Computed values

compound; symmetry; method; hyperbolic window width [eV]; interband ε_2 averaged over 800–2500 nm
Sc5NiGa2; Pbam; DFT-r2SCAN; 0.00; 39
hexagonal HfAgZn; P6̄m2, No. 187; DFT-r2SCAN; 0.00; 32
orthorhombic La₈Au₂Al; Imm2, No. 44; DFT-r2SCAN; 0.00; 49
Zn6Ga; R-3; DFT-r2SCAN; 0.00; 73